First-principles data

| Compound | Symmetry | Case | Method | Result |
|---|---|---|---|---|
| BaAg2Ga3 | P6/mmm | - | DFT-PBEsol | density of states within about 0.4 eV of the Fermi level 0.375 states/eV per atom; shear modulus (Hill average) 32.20 GPa; Young's modulus (Hill average) 83.10 GPa; elastic constant C11 96.94 GPa; elastic constant C12 46.93 GPa; elastic constant C13 44.59 GPa |
| Ta8ZrNb3 | C2/m | - | DFT-PBEsol | density of states within about 0.4 eV of the Fermi level 1.380 states/eV per atom; shear modulus (Hill average) 51.66 GPa; Young's modulus (Hill average) 141.8 GPa; highest zone-centre vibration of the computed cell 191.2 cm⁻¹; energy of mixing from Ta2Nb and Ta2Zr in the I4/mmm structure 16.20 meV/atom; Poisson's ratio (Hill average) 0.373 |
| Ba2AgCu3As4 | P-4m2 | neutral As-on-Cu antisite (5-fold site), 30-atom cell | DFT-r2SCAN | density of states within about 0.4 eV of the Fermi level 0.326 states/eV per atom |
| Bi3Se4 | R-3m | substitutional sulfur impurity at the selenium site (6-fold site), 1/16 substitution | r²SCAN+SOC | density of states within about 0.4 eV of the Fermi level 0.323 states/eV per atom |
| SrPtAl2 | P21/m | on the lattice of SrFeAl2 | r²SCAN+rVV10 | density of states within about 0.4 eV of the Fermi level 0.443 states/eV per atom |
| PdZrMoSe6 | Cm | neutral Se vacancy (site 5 of 6), 27-atom cell | r²SCAN+rVV10 | density of states within about 0.4 eV of the Fermi level 0.319 states/eV per atom |
| Ca2Mg3Y | P4/mmm | - | vdW-DF-cx | density of states within about 0.4 eV of the Fermi level 0.931 states/eV per atom |
| PtSn | Pnma | - | rMS-RPBEl | density of states within about 0.4 eV of the Fermi level 0.258 states/eV per atom |